Simulation summary

| crystal | symmetry | functional | result |
|---|---|---|---|
| FeB-type ZrGe | - | r²SCAN | unit cell volume 150.5 Å³; number of formula units Z 4; volume per atom 18.81 Å³ |
| Sr2Au3Si | R-3m | PET-OMat-S (machine-learned potential) | unit cell volume (hexagonal axes) 410.8 Å³; number of formula units Z 3 |
| tetragonal Th4Ge3Se | I4/mmm | r²SCAN | unit cell volume 445.9 Å³; number of atoms in the cell 16 |
| Cs2TlVO4 | Imm2 | r²SCAN | unit cell volume (16 atoms) 363.4 Å³ |
| cubic AuFe3N | Pm-3m | r²SCAN | unit cell volume (5 atoms) 58.45 Å³ |
| orthorhombic Au4NaKRb2Se2S2 | Imm2 | r²SCAN | unit cell volume 712.3 Å³; number of atoms in the cell 24 |
| triclinic Ta7Ag4SbF48 | P1 | r²SCAN+D4 | unit cell volume 864.0 Å³; number of atoms in the cell 60 |
| rhombohedral V2CuNaO6 | R3 | r²SCAN | unit cell volume (hexagonal axes) 312.6 Å³; number of atoms in the cell 30 |
| GaTa2C MAX phase | - | r²SCAN+rVV10 | unit cell volume 112.5 Å³; number of atoms in the cell 8 |
| B1 NaI | - | GGA-PBE | unit cell volume (Z = 4) 279.2 Å³ |
| trigonal Ga2NP | P3m1 | PET-MAD-S 1.6 (machine-learned potential) | unit cell volume (4 atoms) 62.33 Å³ |
| α-BiAsO4 | - | HSE | unit cell volume (24 atoms) 328.3 Å³; volume per atom 13.68 Å³ |